Computed values

1. tetragonal RbSn2PCl6 (P4/mmm): DFT-PBEsol volume of the unit cell (Z = 1) 301.2 Å³
2. orthorhombic Ga3AlP2Sb2 (Pmm2): DFT (LDA) volume of the unit cell 188.9 Å³, number of formula units Z 1
3. orthorhombic YPbSnGe (Cmcm): DFT (LDA) volume of the unit cell 386.9 Å³, number of atoms in the cell 16
4. SrAg3 (Pm-3m): PET-OMAD-S (machine-learned potential) volume of the unit cell (4 atoms) 89.14 Å³
5. Ba2ZrTiO6 (P4/mmm): DFT-PBE volume of the unit cell 140.6 Å³, number of formula units Z 1
6. orthorhombic Tm4Bi3Te (Cmmm): r²SCAN+rVV10 volume of the unit cell (16 atoms) 466.6 Å³
7. HfBi4 (P4/mcc): r²SCAN+rVV10 volume of the unit cell (10 atoms) 303.0 Å³
8. hexagonal Th5Sb3 (P63/mcm): r²SCAN+D3(BJ)-ATM volume of the unit cell (Z = 2) 486.6 Å³
9. Al4GeAs2Se (I-42m): DFT-PBEsol (remark: doubtful: two programs disagree under PBEsol) volume of the unit cell 371.6 Å³, number of atoms in the cell 16, volume per atom 23.22 Å³
10. tetragonal Fe13Rh3 (P4/mmm): DFT-r2SCAN volume of the unit cell (Z = 1) 197.9 Å³, volume per atom 12.37 Å³
11. TaBiV2O10 (Pm): PET-OMat-S (machine-learned potential) volume of the unit cell 199.2 Å³, number of formula units Z 1
12. CuSbN2 (I-42d): PET-MAD-S 1.6 (machine-learned potential) volume of the unit cell 211.5 Å³, number of atoms in the cell 16
13. orthorhombic SmRhO3 (Pnma): DFT-r2SCAN volume of the unit cell (20 atoms) 237.2 Å³
14. monoclinic Ba3Be2Si2O9 (C2): DFT-r2SCAN volume of the unit cell 464.3 Å³, number of atoms in the cell 32
15. rhombohedral InGa3Sb2As2 (R3m): DFT-PBEsol volume of the unit cell (hexagonal axes) 647.8 Å³, number of formula units Z 3, volume per atom 26.99 Å³
16. cubic RhPdAl2 (Fm-3m): DFT-r2SCAN volume of the unit cell (16 atoms) 219.7 Å³, volume per atom 13.73 Å³